DFT results

| Compound | Space group | System | Method | Remark | Result |
|---|---|---|---|---|---|
| rhombohedral TaHfCN | R3m | - | DFT-PBEsol | - | basal-plane resistivity scaling figure of merit (ρ_0λ) 7.633 10⁻¹⁶ Ω m²; out-of-plane (c-axis) ρλ product 12.95 10⁻¹⁶ Ω m² |
| tetragonal Ti-Zn-Al compound Ti6ZnAl | P4/mmm | - | DFT (r2SCAN) | - | real relative permittivity (n² − k²) at 633 nm -2.4; ε_2 at 633 nm 21 |
| tetragonal CaNi2SiAs | I4mm | neutral point defect As_Ni, cell size N_atoms = 25 | DFT (LDA) | - | DOS near E_F (about ±0.4 eV) 0.514 states/eV per atom |
| tetragonal Na-Ba-Ag compound NaBa2Ag2 | P4/mbm | - | DFT (r2SCAN) | - | magnitude of e²qQ/h at the Ba site 24.3 MHz; Ba NQR frequency ν_NQR (highest line) 12.1 MHz; electric field gradient V_zz at Ag 4.24 ×10²¹ V/m²; asymmetry parameter η of the Ag EFG tensor 0.81 |
| monoclinic C11H11Br2N2Sb | P2_1/m | - | r2SCAN+rVV10 | - | C46 -1.4 GPa |
| B2 RhAl | Pm-3m | point defect Zn_Rh, on 1 of 32 sublattice sites | DFT (r2SCAN) | doubtful | substitutional energy 2.71 eV |
| trigonal CaMg2Bi2(0001)/cubic BaSnO3(110) interface | - | - | r2SCAN+rVV10 | - | work of separation per unit area 1.31 J/m2; shortest distance across the interface 1.90 Å |
| cubic Sc-Pt-Cu compound ScPtCu4 | F-43m | - | DFT (r2SCAN) | - | DOS at E_F with SOC 0.74 per eV per atom; atomisation energy per atom including spin-orbit effects 4.53 eV/atom |
| Ba2ZnAsN | P21/m | holes | r2SCAN with spin–orbit coupling | The undoped crystal's own electrons and holes change the coefficient by 10 μV/K or more up to 10¹⁸ per cm³ at 900 K, and the second set's often at heavier doping and lower temperature too. Those values hang on the gap, and on giving electrons and holes the same relaxation time. r2SCAN usually makes a gap too narrow. HSE06 gives these bands a gap of 1.31 eV | peak τ-scaled power factor σS²/τ at room temperature 12 ×10¹⁰ W/(m K² s); peak τ-scaled power factor σS²/τ at 600 K 22 ×10¹⁰ W/(m K² s); peak τ-scaled power factor σS²/τ at 900 K 29 ×10¹⁰ W/(m K² s) |
| Ti4GeSi7 | I212121 | - | DFT (r2SCAN) | - | ħω_p 4.70 eV; square root of the mean-square Fermi velocity 5.76 ×10⁵ m/s; resistivity–mean free path product (ρλ) 14.0 ×10⁻¹⁶ Ω m²; ω_p,min 4.51 eV; largest intraband plasma frequency 4.80 eV; figure of merit ρλ along the optimal transport axis 12.8 ×10⁻¹⁶ Ω m² |
| HfTa2Ru3 | P4/mmm | - | DFT (r2SCAN) | - | reflectivity at 450 nm 53 %; reflectivity at 550 nm 48 %; reflectivity at 633 nm 43 %; reflectivity at 650 nm 42 % |
| Ca2Ge3O8 | C2/m | La on Ca's site, in the growth that favours it most | r2SCAN with HSE06 band edges | - | defect formation enthalpy with the Fermi energy at midgap -0.20 eV |
| monoclinic BaZrGeO5 | C2/c | point defect Sb_Ge, on 1 of 4 sublattice sites | hybrid DFT (HSE06) | - | substitutional energy 2.99 eV |
| triclinic Ba13Nb14O42 (barium niobium oxide) | P-1 | - | DFT (r2SCAN) | - | calculated bandgap 0.00 eV |
| NiGaSn | F-43m | - | DFT (r2SCAN) | - | σ_abs/V for a small spherical nanoparticle in water at λ = 400–700 nm 12 μm²/μm³; σ_abs/V for a small spherical nanoparticle in water at λ = 700–1350 nm 7.9 μm²/μm³ |
| largely disordered AlNi on amorphous ZrO2 with 2 O/nm² between them | - | - | r2SCAN with HSE06 band edges | a learned potential made the glass; doubtful | hole injection barrier 4.134 eV |
| orthorhombic Mg-Ga compound Mg3Ga8 | Immm | - | DFT (r2SCAN) | - | bare intraband plasma frequency ħω_p 5.95 eV; minimum unscreened plasma energy over polarizations 3.60 eV; energy of the lowest plasmon mode 13.62 eV; plasmonic quality factor −ε_1/ε_2 at 633 nm 0.02; solar absorptance at zero transmittance 31 %; daylight transmission at 10 nm thickness 11 % |
| cubic Mg2Sn(111) on top of hexagonal MoTe2(0001) | - | - | r2SCAN+rVV10 with HSE06 band edges | - | VBO (Mg2Sn − MoTe2) 1.24 eV; CBO (Mg2Sn − MoTe2) 0.0688 eV |
| trigonal ZrNb3CN3 | P3m1 | point defect P_N (site 1 of 3), on 1 of 12 sublattice sites | MS-B86bl | doubtful: it includes the strain energy of another functional's geometry | substitutional energy 2.62 eV |
| Ta3Mo | Immm | - | DFT (r2SCAN) | - | intermediate principal plasma energy normalized to the largest 0.85; solar absorption efficiency of a flat surface 36 %; T_vis (daylight, 200 nm thick film) 0.00 %; plasmonic quality factor −ε_1/ε_2 at 555 nm 0.00; reflectance (555 nm) 51 %; reflectance difference between polarizations at 555 nm 5 points |
| monoclinic SrYAgS3 (strontium yttrium silver sulfide) | C2/m | conduction electrons | HSE06 with spin–orbit coupling | - | peak τ-scaled power factor σS²/τ at room temperature 3.2 ×10¹⁰ W/(m K² s); peak τ-scaled power factor σS²/τ at 600 K 9.0 ×10¹⁰ W/(m K² s); peak τ-scaled power factor σS²/τ at 900 K 16 ×10¹⁰ W/(m K² s) |
| Nb3MnFe2 | P4/mmm | - | DFT-PBEsol | - | calculated bandgap 0.00 eV |
| Mg4Pd5Sn4 | P-43m | - | DFT-PBEsol | - | mass per unit volume 7.31 g/cm³; density of states at the Fermi energy 0.41 per eV per atom |
| hexagonal Zr6BAs2 | P-62m | - | DFT (r2SCAN) | - | σ_abs/V for a small spherical nanoparticle in water at λ = 400–700 nm 15 μm²/μm³; σ_abs/V for a small spherical nanoparticle in water at λ = 700–1350 nm 3.4 μm²/μm³ |